Calculated properties

We ran r²SCAN+U on VUCeO6 [P-31c, trigonal] and found that its saturation magnetic polarisation Js is 0.27 T.